Within r2SCAN meta-GGA, Zr3Ir2Zn3 in P-62m is found to have an interband contribution to ε2 at 3 eV of 14 and an interband contribution to ε2 at 5 eV of 8.0.

Within r2SCAN meta-GGA, HfMoAl in Amm2 is found to have an interband contribution to ε2 at 3 eV of 17 and an interband contribution to ε2 at 5 eV of 8.8.

Y₈Si₃PTe₄ in R-3m was studied in r2SCAN+rVV10, where its interband contribution to ε2 at 0.5 eV equals 0.57, its interband contribution to ε2 at 0.75 eV equals 1.7, its interband contribution to ε2 at 1 eV equals 3.9, its interband contribution to ε2 at 1.25 eV equals 9.8, its interband contribution to ε2 at 1.5 eV equals 12 and its interband contribution to ε2 at 2 eV equals 11.

LaIr₂SnGe in P4/nmm was studied in r2SCAN meta-GGA, where its interband contribution to ε2 at 3 eV equals 11 and its interband contribution to ε2 at 5 eV equals 9.2.

Ca2Cu3Ga5 in Ibam was studied in r2SCAN meta-GGA, where its interband contribution to ε2 at 3 eV equals 7.6 and its interband contribution to ε2 at 5 eV equals 5.9.

Ca₅In₄Ge in P4/mmm was studied in r2SCAN meta-GGA, where its interband contribution to ε2 at 3 eV equals 8.4 and its interband contribution to ε2 at 5 eV equals 4.7.

Within r2SCAN meta-GGA, Ag₈As in I4/mmm is found to have an interband contribution to ε2 at 0.5 eV of 76, an interband contribution to ε2 at 0.75 eV of 65, an interband contribution to ε2 at 1 eV of 64, an interband contribution to ε2 at 1.25 eV of 47, an interband contribution to ε2 at 1.5 eV of 26 and an interband contribution to ε2 at 2 eV of 13.

K3Na2AlF9 in P-3m1 was studied in r2SCAN meta-GGA, where its interband contribution to ε2 at 3 eV equals 0.01 and its interband contribution to ε2 at 5 eV equals 0.00.

AuSn₄Te₅ in I4/mmm was studied in r2SCAN+rVV10, where its interband contribution to ε2 at 3 eV equals 14 and its interband contribution to ε2 at 5 eV equals 3.1.

Within r2SCAN meta-GGA, Sr₃Ga₄Si₂ in C2/m is found to have an interband contribution to ε2 at 3 eV of 15 and an interband contribution to ε2 at 5 eV of 6.7.

Ta₃C₂As in P6₃/mmc was studied in r2SCAN meta-GGA, where its interband contribution to ε2 at 3 eV equals 13 and its interband contribution to ε2 at 5 eV equals 8.6.

Within r2SCAN meta-GGA, Y₃ScAu₂ in Pmc2₁ is found to have an interband contribution to ε2 at 0.5 eV of 40, an interband contribution to ε2 at 0.75 eV of 25, an interband contribution to ε2 at 1 eV of 27, an interband contribution to ε2 at 1.25 eV of 24, an interband contribution to ε2 at 1.5 eV of 22 and an interband contribution to ε2 at 2 eV of 17.

La8SbP3Te4 in R-3m was studied in r2SCAN+rVV10, where its interband contribution to ε2 at 0.5 eV equals 12, its interband contribution to ε2 at 0.75 eV equals 10, its interband contribution to ε2 at 1 eV equals 5.8, its interband contribution to ε2 at 1.25 eV equals 3.0, its interband contribution to ε2 at 1.5 eV equals 1.5 and its interband contribution to ε2 at 2 eV equals 2.5.

Within r2SCAN meta-GGA, Zr₅BN₄ in I4/m is found to have an interband contribution to ε2 at 0.5 eV of 59, an interband contribution to ε2 at 0.75 eV of 30, an interband contribution to ε2 at 1 eV of 13, an interband contribution to ε2 at 1.25 eV of 8.4, an interband contribution to ε2 at 1.5 eV of 5.6 and an interband contribution to ε2 at 2 eV of 4.8.

Within r2SCAN+rVV10, GaSb₄Te₇ in P-3m1 is found to have an interband contribution to ε2 at 0.5 eV of 29, an interband contribution to ε2 at 0.75 eV of 25, an interband contribution to ε2 at 1 eV of 28, an interband contribution to ε2 at 1.25 eV of 45, an interband contribution to ε2 at 1.5 eV of 48 and an interband contribution to ε2 at 2 eV of 45.

Li₂Mg₂IrAuIn₂ in P-4m2 was studied in r2SCAN meta-GGA, where its interband contribution to ε2 at 0.5 eV equals 71, its interband contribution to ε2 at 0.75 eV equals 44, its interband contribution to ε2 at 1 eV equals 21, its interband contribution to ε2 at 1.25 eV equals 14, its interband contribution to ε2 at 1.5 eV equals 8.1 and its interband contribution to ε2 at 2 eV equals 4.5.

Within r2SCAN+rVV10, rock-salt LaSe in Fm-3m is found to have an interband contribution to ε2 at 0.5 eV of 8.7, an interband contribution to ε2 at 0.75 eV of 4.2, an interband contribution to ε2 at 1 eV of 2.5, an interband contribution to ε2 at 1.25 eV of 2.0, an interband contribution to ε2 at 1.5 eV of 2.2 and an interband contribution to ε2 at 2 eV of 2.2.

Within r2SCAN meta-GGA, La₆CoSn₂ in Fm-3m is found to have an interband contribution to ε2 at 3 eV of 17 and an interband contribution to ε2 at 5 eV of 7.5.

Within r2SCAN meta-GGA, TaNbMoMn in F-43m is found to have an interband contribution to ε2 at 3 eV of 26 and an interband contribution to ε2 at 5 eV of 15.

Ca₇Si₃N₂ in P2/m was studied in r2SCAN meta-GGA, where its interband contribution to ε2 at 0.5 eV equals 9.0, its interband contribution to ε2 at 0.75 eV equals 5.6, its interband contribution to ε2 at 1 eV equals 5.3, its interband contribution to ε2 at 1.25 eV equals 3.6, its interband contribution to ε2 at 1.5 eV equals 5.5 and its interband contribution to ε2 at 2 eV equals 6.0.

Within r2SCAN meta-GGA, CaRh₃ZnGa in P-6m2 is found to have an interband contribution to ε2 at 0.5 eV of 51, an interband contribution to ε2 at 0.75 eV of 70, an interband contribution to ε2 at 1 eV of 62, an interband contribution to ε2 at 1.25 eV of 36, an interband contribution to ε2 at 1.5 eV of 28 and an interband contribution to ε2 at 2 eV of 14.

TiRh8Sn2 in Immm was studied in r2SCAN meta-GGA, where its interband contribution to ε2 at 3 eV equals 20 and its interband contribution to ε2 at 5 eV equals 6.8.

ZrBi₃ in Cmcm was studied in r2SCAN+rVV10, where its interband contribution to ε2 at 3 eV equals 20 and its interband contribution to ε2 at 5 eV equals 8.6.

HfNiIrGa in F-43m was studied in r2SCAN meta-GGA, where its interband contribution to ε2 at 3 eV equals 16 and its interband contribution to ε2 at 5 eV equals 16.